Simulation summary

1. monoclinic TiPtCo2 [No. 11]: r2SCAN unit cell volume (8 atoms) 104.9 Å³, volume per atom 13.12 Å³
2. hexagonal ZrPtGa [No. 194]: PET-OMat-S (machine-learned potential) unit cell volume (Z = 2) 104.0 Å³